We ran WC on CoPtNi (space group P-6m2, #187) and found that its density of states N(E) averaged over approximately EF ± 0.4 eV is 1.274 states/eV per atom, its spin polarization around the Fermi energy is -70.38 %, its max. atomic spin moment ms is 1.884 μ_B, its spin-orbit-induced magnetic anisotropy energy (positive for an easy axis) is -1.595 meV/atom, its magnetocrystalline anisotropy energy density (positive for an easy axis) is -20.95 MJ/m³ and its atomic orbital magnetic moment (most magnetic element) is 0.053 μ_B.

We ran r2SCAN+rVV10 on CaAsSe3 (space group P1, #1) and found that its B/G is 2.08, its longitudinal acoustic velocity is 3.07 km/s, its transverse speed of sound is 1.66 km/s, its average sound velocity is 1.85 km/s, its T_Debye is 185 K and its minimum lattice thermal conductivity is 0.40 W/m-K.

We ran r²SCAN on ruthenium oxide (RuO2) (space group Pbcn, #60) and found that its LSPR quality factor −ε′/ε″ (λ = 633 nm) is 0.51, its solar absorptance αs (opaque) is 52 %, its visible light transmittance of a 10 nm film is 58 %, its width of the hyperbolic region is 0.00 eV and its absorptive part ε2 of the interband dielectric function averaged from 800 to 2500 nm is 30.

We ran r2SCAN+DMFT at 600 K on cubic BaMoO3 and found that its magnetic-ion share of the DMFT DOS at the gap edge where that share is smaller (0 if gapless or if a wide band sets the gap) is 0.00 %.

When SrPbCd2O2S2 (space group P3m1) is calculated with r2SCAN+rVV10, the lowest zone-center optical phonon frequency (negative if imaginary) is 35.69 cm⁻¹.

We ran r2SCAN+rVV10 on Ba8IrAg2 (space group C2/m, #12) and found that its barium 5p occupation number per atom is 6.0, its band center ε_5p − EF of occupied Ba states is -14.41 eV, its iridium 5d occupation number per atom is 8.8, its band center ε_5d − EF of occupied Ir states is -2.16 eV, its silver 4d occupation number per atom is 9.9 and its band center ε_4d − EF of occupied Ag states is -4.94 eV.

We ran r²SCAN on NiTh4N4(110) surface (space group P4/nmm, #129) (without spin polarization) and found that its specific surface energy is 1.27 J/m2.

We ran RPBE on the (100) surface of PdGeSb (space group P21/c) and found that its vacuum work function is 4.57 eV.

When Ta6Nb5Rh (space group Immm) is calculated with r²SCAN, the bulk modulus B is 199 GPa.

We ran r2SCAN with spin–orbit coupling on conduction-band electrons in SrZnOTe (space group P63mc, #186) and found that its Seebeck coefficient (1e+18 cm⁻³ doping, 300 K) is -304 uV/K, its Seebeck coefficient (1e+19 cm⁻³ doping, 300 K) is -128 uV/K, its Seebeck coefficient (1e+20 cm⁻³ doping, 300 K) is -48 uV/K and its Seebeck coefficient (1e+21 cm⁻³ doping, 300 K) is -59 uV/K.

We ran HSE06+D3 on rhombohedral silver tantalate (space group R3c, #161) and found that its calculated minimum vertical gap between the valence and conduction bands is 3.54 eV.

We ran r2SCAN with the coupling to phonons on Zr2TiC3 (space group P-3m1, #164) and found that its Sommerfeld constant from r2SCAN with any spin-orbit coupling correction included is 2.31 mJ/(mol K²).